Simulation summary

ZrHfGe2O8 [Cm] by HSE03 -> calculated band gap 5.25 eV
GaPtNiY [P63mc] by r2SCAN -> daylight through a 10 nm film 34 %, width of hyperbolic range 0.00 eV, mean interband ε2 from 800 to 2500 nm 33
La6AsSe5 [C2/m] by r²SCAN+rVV10 -> interband ε2 (3 eV) 3.2, interband ε2 (5 eV) 6.8
Hg2ZnTe3 [Cc], Hg on Zn's site, in the growth that favours it most by r²SCAN+rVV10 with HSE06 band edges -> formation energy with Fermi level in mid gap 0.04 eV
Pt5Ba8 [Amm2], (011) slab, Ba-terminated, with Ba and Pt beneath and, on the other side, BaPt-terminated, with Pt beneath by r2SCAN -> mean surface energy 0.38 J/m², mean tensile surface stress averaged over directions 0.4 N/m
Pt15PdSi24 [P3m1] by r2SCAN -> volume 15.9 Å³ per atom
Sr3In(BO3)3 [R-3] by r2SCAN -> electron density of states mass 0.60 m_e, effective density of conduction states at 300 K 1.2e+19 per cm³, distance to the next conduction band 1.68 eV, hole mass 14 m_e, hole density of states mass 23 m_e, effective density of valence states at 300 K 2.8e+21 per cm³
BiGa3Pd4La2 [P-4m2] by r2SCAN -> permittivity at 633 nm (ε1) -9.5, permittivity at 633 nm (ε2) 14